First-principles data

* monoclinic Sr₄MnFeN₄ (space group Cm): r²SCAN net magnetic moment 0.00 μB/formula unit
* RaCuP2O7 (space group P-1): r²SCAN net magnetic moment 0.00 μB/formula unit
* B20 manganese monogermanide: LDA (remark: other calculations of this phase find no net moment) net magnetic moment 2.06 μB/formula unit
* monoclinic K₄Fe₂O₅ (space group P2₁/c): r²SCAN+U net magnetic moment 0.00 μB/formula unit